DFT results

| formula | space group | theory | result |
|---|---|---|---|
| Li2 Mn1 O6 Ru1 | C2 | r2SCAN+U | energy above hull (E_hull) 79 meV atom⁻¹; density ρ 4.25 g/cm³ |
| K3 Se6 U1 V2 | C2/m | r2SCAN+rVV10 | energy above hull (E_hull) 0.0 meV atom⁻¹; atomization energy per atom 4.30 eV atom⁻¹; density ρ 5.09 g/cm³; ΔH_f (incl. SOC) -1.398 eV atom⁻¹ |
| C6H6CuN2O4 | C2/c | r2SCAN+rVV10 | energy above hull (E_hull) 245 meV atom⁻¹; atomization energy per atom 4.91 eV atom⁻¹; density ρ 2.11 g/cm³ |
| Li3 P2 Sr1 | C2/m | r2SCAN | energy above hull (E_hull) 11 meV atom⁻¹; atomization energy per atom 3.18 eV atom⁻¹; density ρ 2.58 g/cm³ |